Calculated properties

With r2SCAN, we obtain for tetragonal BiPtMg2 in P4/mmm, #123 an optical dielectric constant (real part, 633 nm) of -20 and an imaginary part of the dielectric function at 633 nm of 13. Calculations on CrB-type YGe with r2SCAN yield an optical dielectric constant (real part, 633 nm) of 7.7 and an imaginary part of the dielectric function at 633 nm of 11. Calculations on Nb3In in Cmcm with r2SCAN yield an optical dielectric constant (real part, 633 nm) of -0.32 and an imaginary part of the dielectric function at 633 nm of 25. With r2SCAN, we obtain for orthorhombic SnHfPt2 in Cmcm, #63 an optical dielectric constant (real part, 633 nm) of 2.7 and an imaginary part of the dielectric function at 633 nm of 22. With r2SCAN, we obtain for orthorhombic Cu4Dy3Si4 in Immm, #71 an optical dielectric constant (real part, 633 nm) of 5.6 and an imaginary part of the dielectric function at 633 nm of 19. With r2SCAN, we obtain for Pd5AlP in P4/mmm an optical dielectric constant (real part, 633 nm) of -3.2 and an imaginary part of the dielectric function at 633 nm of 30. With r2SCAN, we obtain for orthorhombic Ga5Pd3Ca2 in Ibam, #72 an optical dielectric constant (real part, 633 nm) of -11 and an imaginary part of the dielectric function at 633 nm of 14. With r2SCAN, we obtain for tetragonal Rh3TiSc2 in P4/mmm, #123 an optical dielectric constant (real part, 633 nm) of -1.4 and an imaginary part of the dielectric function at 633 nm of 12. Calculations on rhombohedral tungsten diboride in R-3m, #166 with r2SCAN yield an optical dielectric constant (real part, 633 nm) of -2.7 and an imaginary part of the dielectric function at 633 nm of 14. With r2SCAN, we obtain for tetragonal CoFeScSi2 in I-4m2, #119 an optical dielectric constant (real part, 633 nm) of -0.91 and an imaginary part of the dielectric function at 633 nm of 13. With r2SCAN, we obtain for orthorhombic GaRu2Ca2 in Immm, #71 an optical dielectric constant (real part, 633 nm) of 0.31 and an imaginary part of the dielectric function at 633 nm of 19. With r2SCAN, we obtain for orthorhombic Pd4YSi in Cmmm, #65 an optical dielectric constant (real part, 633 nm) of -9.4 and an imaginary part of the dielectric function at 633 nm of 15.